Computed values

| formula | space group | functional | unit cell volume [Å³] | number of formula units Z |
|---|---|---|---|---|
| VP2 | C2/m | BEEF-vdW | 164.1 | 4 |